Simulation summary

monoclinic Ca3 N6 Sn1 Zr2 (C2/m, #12) | DFT-r2SCAN | E above hull 48 meV atom⁻¹ | cohesive energy Ec 5.47 eV atom⁻¹ | density 5.28 g/cm3 | SOC-corrected formation energy -1.330 eV atom⁻¹
monoclinic Al1 Ge1 S3 Tl1 (P21/m, #11) | DFT-HSE06 | computed bandgap energy 1.11 eV
orthorhombic Cu1 Pa1 Rb1 S3 (Cmcm, #63) | r2SCAN+rVV10 | dNN(Cu–S) 2.31 angstrom | dNN(Pa–S) 2.73 angstrom | dNN(Rb–S) 3.31 angstrom
tetragonal Ga2 Mg1 Pd9 (P4/mmm, #123) | DFT-r2SCAN | CIELAB lightness L* 84 | a* -3 | yellowness (b*) 1 | CIE 1976 a,b chroma 3
trigonal Dy4 O5 S1 (P-3m1, #164) | DFT-r2SCAN | Fröhlich electron–LO-phonon coupling constant α for the conduction band 2.06 | large-polaron binding energy Ep (electrons) 127.2 meV | effective mass of the large electron polaron 1.065 m₀ | Fröhlich polaron coupling constant αh of valence-band holes 2.90 | Fröhlich polaron binding energy for holes 182.9 meV | phonon-renormalized hole mass (Fröhlich polaron) 3.713 m₀
P63/mmc AgCoO2(10-10) on I-42d CuInS2(101) | r2SCAN+rVV10 | W_sep 0.804 J/m² | shortest interatomic distance across the interface 2.15 angstrom | interfacial dipole energy -0.686 eV
tetragonal Al2 In1 N4 Sc1 (P-4m2, #115) | DFT-PBEsol | lowest zone-centre optic mode frequency (negative when imaginary) 117.8 1/cm | orientationally averaged electronic relative permittivity εr,∞ 5.978 | zero-frequency electronic refractive index (directional average) 2.445 | Δn (ne − no) 0.033
tetragonal Ag1 Ga1 Se4 Si1 (I-4, #82), missing silicon atom | r2SCAN+rVV10 with HSE06 band edges (remark: further charges may be stable) | (2−/−) defect level above the top of the valence band 1.58 eV | (2−/−) defect level below the bottom of the conduction band 1.06 eV | (3−/2−) defect level above the top of the valence band 2.00 eV | (3−/2−) defect level below the bottom of the conduction band 0.64 eV | (4−/3−) defect level above the top of the valence band 2.45 eV | (4−/3−) defect level below the bottom of the conduction band 0.19 eV